MgCdSe2 (space group I-42d) / rSCAN / unit cell volume: 439.4 Å³ / number of formula units Z: 4
ScHfPtZn (space group P4mm) / optB88-vdW / unit cell volume (4 atoms): 72.70 Å³
Mo3WSe8 (space group P-6m2, No. 187) / PBE+D3(BJ) / unit cell volume: 237.2 Å³ / number of formula units Z: 1 / volume per atom: 19.76 Å³
VHfSi2 (space group R-3m, No. 166) / r²SCAN / unit cell volume (hexagonal axes, 12 atoms): 185.0 Å³